compound; symmetry; system; method; remark; result
Cl8Co2LaRb; R-3; -; r2SCAN+U+rVV10; -; calculated direct gap Eg^dir 3.26 eV
CH10AlFN2O6P2; Cmcm; C vacancy, μi fixed by the host's decomposition phases; r2SCAN+rVV10 with HSE06 band edges; further charges may be stable; defect formation enthalpy with the Fermi energy at midgap 2.16 eV
BaO6PtW; P312; -; PET-OMAD-S (machine-learned potential); -; "stiffness matrix element C44 32.26 GPa; ν_VRH 0.341; speed of sound (longitudinal, polycrystalline) 4.252 km/s; transverse sound velocity vt of the polycrystalline aggregate 2.090 km/s; θD from the mean sound velocity 281.9 K"
LuAG (Al5Lu3O12); -; Lu self-interstitial; r2SCAN with HSE06 band edges; further charges may be stable; "ZPL position for hole capture by a center of charge +2 4.85 eV; relaxation energy for hole capture in charge state +2 1.22 eV; emission peak energy for radiative hole capture in charge state +2 3.63 eV; spectral width of the emission at T = 300 K (h⁺ capture, initial q = +2) 0.71 eV"